Computed values

MgPo (F-43m) was studied in the relaxation of a second structure type (r²SCAN), where its calculated change of the functional's gap to the rock-salt form equals -1.27 eV and its change of volume to the rock-salt form equals -21.7 %.